Simulation summary

According to SevenNet-0 (machine-learned potential), the zirconium tungsten nitride ZrWN2 (P3m1) has a cell volume of 176.6 Å³, a number of formula units Z of 4 and a volume per atom of 11.04 Å³.

At the r2SCAN+U level, Li2OsVO6 (Pnn2) shows a cell volume (Z = 2) of 201.6 Å³ and a volume per atom of 10.08 Å³.

According to r2SCAN, the potassium silver copper fluoride K2AgCuF6 (I4/mmm) has a cell volume (Z = 2) of 292.2 Å³.

At the r2SCAN level, the silver neptunium oxide AgNpO4 (P21/c) shows a cell volume (12 atoms) of 179.3 Å³ and a volume per atom of 14.94 Å³.

According to SevenNet-0 (machine-learned potential), Au3Fe (C2/m) (remark: doubtful: it relaxed to a cell whose proportions differ from the given one's by over 8%) has a cell volume (8 atoms) of 133.2 Å³ and a volume per atom of 16.65 Å³.

According to MACE-MPA-0 (machine-learned potential), trigonal Te (remark: doubtful: it relaxed to a cell whose proportions differ from the given one's by over 8%) has a cell volume (3 atoms) of 97.85 Å³.

At the r2SCAN+rVV10 level, the cesium cobalt iron sulfide Cs2CoFeS4 (Imm2) shows a cell volume of 446.6 Å³ and a number of atoms in the cell of 16.

According to PBEsol, zinc-blende AlP (F-43m) has a cell volume of 163.8 Å³ and a number of formula units Z of 4.

At the PBE level, LaCuOS (P-6m2) shows a cell volume of 82.12 Å³ and a number of atoms in the cell of 4.

At the r2SCAN+rVV10 level, Mg2HgZn3Se6 (P3m1) shows a cell volume of 295.8 Å³ and a number of formula units Z of 1.

At the r2SCAN level, TiSiO4 (P21/c) shows a cell volume (Z = 2) of 108.4 Å³.

According to PBE, the praseodymium platinum silicide PrPt2Si2 (P4/nmm) has a cell volume (Z = 2) of 182.1 Å³ and a volume per atom of 18.21 Å³.

According to PET-OMAD-S (machine-learned potential), NbGeCSi (P3m1) has a cell volume (4 atoms) of 64.48 Å³.

According to SevenNet-0 (machine-learned potential), Ca2RuSnO6 (I4/m) has a cell volume (Z = 2) of 250.4 Å³.

According to r2SCAN, the Nb-Co compound NbCo5 (Cmmm) has a cell volume of 140.4 Å³, a number of atoms in the cell of 12 and a volume per atom of 11.70 Å³.

At the r2SCAN+rVV10 level, C22H30Cl4N8Pd (P-1) shows a cell volume (Z = 1) of 649.4 Å³.